Simulation summary

MgCd2Hg2Te5 [Imm2, orthorhombic] by PBEsol (remark: doubtful) => average κL at 300 K 1.335 W/m-K
Sc2Ru2In [Immm, orthorhombic] by r2SCAN => R(450 nm) 54 %, R(550 nm) 53 %, R(633 nm) 58 %, R(650 nm) 58 %
Ge8Sb36Te56 glass by r²SCAN+rVV10 (remark: a learned potential made the glass) => gravimetric density 5.795 g cm⁻³, tensile modulus 21.814 GPa, mean coordination number ⟨r⟩ 2.724, mean bond distance 2.852 Å, energy of formation 0.018 eV atom⁻¹
MoVS2Se2 [P3m1, trigonal], at a pressure of 3 GPa by r²SCAN+D3(BJ) => volume change -5.437 %
BaCuF5 [Immm, orthorhombic], temperature: 300 K by r2SCAN => cubic anharmonicity of the forces at classical thermal amplitudes as a percentage of the harmonic term 18, 100 × τ_4ph⁻¹/τ_total⁻¹ for heat-carrying modes 24, Wigner coherence term as a percentage of total κL 19
MnNBr3 [C2/m, monoclinic] by r²SCAN+U+rVV10 => net magnetic moment μ 0.00 μB/atom
In7GaP7Sb [Cm, monoclinic], In_{i}⁰, 32-atom supercell by r2SCAN => largest displacement of a host atom 1.474 Å
AuO(OH) [P-1, triclinic] by r2SCAN => E_f -0.46 eV atom⁻¹
VGaAl [Cmmm, orthorhombic] by r2SCAN => unscreened Drude ħω_p 3.44 eV, lowest principal unscreened plasma frequency 1.55 eV, energy of the lowest plasmon mode 17.03 eV, solar absorptance αs (opaque) 45 %, luminous transmittance T_lum for a 10 nm thin film 21 %, hyperbolic bandwidth 0.13 eV
magnesium selenite [Pnma, orthorhombic], temperature: 600 K by r2SCAN => lattice thermal conductivity κL 3.1 W/m-K, isotopically pure κph 3.2 W/m-K, lattice thermal conductivity at a crystallite size of 100 nm 2.7 W/m-K, lattice contribution to the thermal diffusivity 0.94 mm²/s, ρc_v 3.35 MJ/(m³ K), heat-capacity-weighted anharmonic phonon linewidth as a percentage of frequency 4.2
ZnSe, Ge migration by the interstitial mechanism, zinc-blende, charge 0 by RPA+ on r²SCAN's orbitals (remark: this method missed its lab check) => 3D migration barrier 0.55 eV
PuNi3-type YNi3 by r2SCAN => Y c-axis RMS displacement at 298 K 0.080 Å, Y RMS displacement ⊥ c at 298 K 0.081 Å, Ni c-axis RMS displacement at 298 K 0.075 Å, Ni RMS displacement ⊥ c at 298 K 0.080 Å
Be2Ge2As3P [C2, monoclinic], V_{Be}⁰, beryllium chemical potential at its upper limit by r2SCAN => defect formation enthalpy ΔHf 2.81 eV
Zr2NiRh [Amm2, orthorhombic] by r2SCAN => unscreened Drude ħω_p 4.04 eV, lowest principal unscreened plasma frequency 3.54 eV, energy of the lowest plasmon mode 13.74 eV, quasi-static Q_LSPR (−ε1/ε2) at 633 nm 0.02, solar absorptance αs (opaque) 41 %, luminous transmittance T_lum for a 10 nm thin film 22 %
Cu6AlGe [P4/mmm] by HSE06 => minimum optical phonon frequency ω_min at the Γ point (imaginary modes negative) 112.2 cm⁻¹
C11H18Cl3N3O3 [Pc, monoclinic] by r²SCAN+rVV10 => me* 13.00 m_0
AgClO4·H2O [Pbca] by r²SCAN+rVV10 shifted to the HSE06 gap => absorption threshold for vertical transitions at α = 1 μm⁻¹ 6.07 eV, theoretical excess of the optical onset over the energy gap 1.11 eV, absorption threshold for vertical transitions at α = 10 μm⁻¹ 7.94 eV, direct absorption coefficient at 589 nm 0.00 per μm, η_max of an ideal 0.5 μm thick solar cell (direct transitions only) 0.0 %
BiAlS3 [P21/c] by r²SCAN+rVV10 => average self-force constant of Bi 114 N/m, average self-force constant of Al 159 N/m, average self-force constant of S 128 N/m
Cs2LiH3 [Cmcm, orthorhombic] by r2SCAN => distance to the convex hull 23 meV atom⁻¹, E_coh per atom 1.97 eV atom⁻¹, volumetric mass density 3.15 g cm⁻³
MgNiZn [Imma, orthorhombic] by r2SCAN => magnitude of CQ(Ni) 19.6 MHz, Ni NQR frequency ν_NQR (highest line) 9.79 MHz, Zn-site Vzz -7.97 ×10²¹ V/m², η of the EFG at Zn 0.61, magnitude of CQ(Zn) 23.5 MHz, Zn NQR frequency ν_NQR (highest line) 6.64 MHz
1T-niobium diselenide [P-3m1, trigonal] by r²SCAN+rVV10 => density of states at the Fermi energy 0.60 per eV per atom
ZrRu5Si4 [P4/mmm], +2.25% shear strain between [001] and [100] by CHGNet 0.3.0 (machine-learned potential) => elastic strain energy 0.416 meV atom⁻¹, tangential stress 0.463 GPa
Be2Sn2AsP3 [C2, monoclinic], hole carriers by HSE06 + spin-orbit coupling => peak thermoelectric power factor per relaxation time at 300 K for a thermopower magnitude of 100 μV/K or more 6.2 ×10¹⁰ W/(m K² s), peak thermoelectric power factor per relaxation time at 600 K for a thermopower magnitude of 100 μV/K or more 29 ×10¹⁰ W/(m K² s)
RbLi(NH2)2 [Pnma], electrons by r²SCAN + spin-orbit coupling => Seebeck coefficient at 900 K and a carrier concentration of 1e+18 cm⁻³ -546 μV/K, Seebeck coefficient at 900 K and a carrier concentration of 1e+19 cm⁻³ -350 μV/K, Seebeck coefficient at 900 K and a carrier concentration of 1e+20 cm⁻³ -166 μV/K
Li4AlCr3O8 [P-1] by r²SCAN+U => density of states effective mass for electrons 10 m_0, conduction-band effective DOS at 300 K 8.3e+20 cm⁻³, separation between the lowest conduction band and the next one of the same spin 0.00 eV, mh* 9.0 m_0, m*_DOS,h 8.7 m_0, Nv at 300 K 6.4e+20 cm⁻³
MoS2 monolayer in contact with 1T-TaS2 by r²SCAN+rVV10 => Wad (unrelaxed) 0.309 J/m2, interfacial spacing 3.256 Å, work function Φ of the contact 5.196 eV
crystalline NbTa on amorphous Al2O3 with 2 O/nm² between them by r2SCAN (remark: a learned potential made the glass) => vacuum work function of the electrode cleaved from the insulator 4.666 eV, W_sep (unrelaxed) 2.669 J/m2
Co2FeAl [Fm-3m] by r2SCAN => partial DOS of Co 3d states at EF per eV and Co atom 0.23, partial DOS of Fe 3d states at EF per eV and Fe atom 0.092, partial DOS of Al 3p states at EF per eV and Al atom 0.20
RbScSnO4 [C2/m, monoclinic] by HSE06 => net magnetic moment μ 0.00 μB/atom
CuInPuS3 [Cmcm, orthorhombic] by HSE06 => theoretical bandgap 0.61 eV
ordered Hf0.5Zr0.5Pd2 [F-43m, cubic] by HSE06 => theoretical bandgap 0.00 eV
antiperovskite Ti3InC, (211)-oriented surface by r2SCAN => surface energy σ 2.49 J/m2